Compound, Space group, Method, Result
intermetallic ScPd9Ga2, "P4/mmm, tetragonal", DFT-r2SCAN, hull distance 33 meV atom⁻¹; cohesive energy per atom 4.48 eV per atom; density of states at the Fermi level 0.74 per eV per atom; band-structure Sommerfeld coefficient γ_band 20.8 mJ/(mol K²); theoretical density 10.53 g/cm³
MgMn2AsO4, C2/c, r2SCAN+U, hull distance 378 meV atom⁻¹; density of states at the Fermi level 0.017 per eV per atom; band-structure Sommerfeld coefficient γ_band 0.32 mJ/(mol K²); theoretical density 4.89 g/cm³
magnesium indium oxide (MgIn2O4), "Imma, orthorhombic", DFT-r2SCAN, constant-volume heat capacity at 50 K 18.9 J/(mol K); constant-volume heat capacity at 100 K 52.5 J/(mol K); constant-volume heat capacity at 200 K 107.8 J/(mol K); constant-volume heat capacity at 298 K 135.8 J/(mol K); constant-volume heat capacity at 600 K 163.1 J/(mol K); constant-volume heat capacity at 1000 K 170.1 J/(mol K)
Ag2GeMgS4, "I-4, tetragonal", PET-OMAD-S (machine-learned potential), min. optical phonon freq. at Γ (imag. as negative) 36.92 cm^-1; mean linear thermal expansivity at 300 K 4.061 ppm/°C; thermodynamic Grüneisen parameter γth at 300 K 0.436; molar heat capacity at constant pressure and 300 K 181.28 J/(mol K); S_298.15 268.48 J/(mol K)